Simulation summary

[SevenNet-0 (machine-learned potential)] FeCoPd4Ni5 [Cm]: cell volume (Z = 2) = 279.4 Å³
[MACE-MPA-0 (machine-learned potential)] Ni1 Sc1 Sn1 [F-43m]: cell volume = 236.3 Å³, number of atoms in the cell = 12
[PBEsol] In3 O2 [P-3m1]: cell volume (5 atoms) = 89.90 Å³, volume per atom = 17.98 Å³
[PBEsol] Ca1 Cu1 Zn4 [P-6m2]: cell volume (6 atoms) = 97.26 Å³, volume per atom = 16.21 Å³
[r²SCAN] SrMg2Pd2 [P4/nmm]: cell volume = 222.3 Å³, number of atoms in the cell = 10
[AM05] Cl1 F1 Na2 [P4/mmm]: cell volume = 74.12 Å³, number of formula units Z = 1, volume per atom = 18.53 Å³
[PW91] Rb1 W3 [Fm-3m]: cell volume = 298.8 Å³, number of atoms in the cell = 16, volume per atom = 18.67 Å³
[r2SCAN+rVV10+SOC] Sb3 Sc1 Se3 Te3 [Pm]: cell volume = 295.7 Å³, number of atoms in the cell = 10, volume per atom = 29.57 Å³
[PET-OMAD-S (machine-learned potential)] Mg5Cd [C2/m]: cell volume = 519.1 Å³, number of atoms in the cell = 24, volume per atom = 21.63 Å³
[r²SCAN] F6 Sr1 Zr1 [Fm-3m]: cell volume (32 atoms) = 696.3 Å³
[r2SCAN+D4] 2H-WS2: cell volume (Z = 2) = 109.3 Å³
[r²SCAN] Ag2 Ge1 Hg1 S2 Te2 [Fmm2]: cell volume (32 atoms) = 885.9 Å³